Calculated properties

ClLa2O4Sm in No. 123 was studied in HSE12s (remark: another spin order may be lower), where its net moment equals 5.00 μB/formula unit.
LiNiMo2N4 in Pbcm was studied in GGA-PBEsol, where its net moment equals 0.00 μB/formula unit.
La8Pt17Sb14 in No. 108 was studied in r²SCAN, where its net moment equals 0.00 μB/formula unit.
ZrTi6Sn6 in P6/mmm was studied in r²SCAN, where its net moment equals 0.00 μB/formula unit.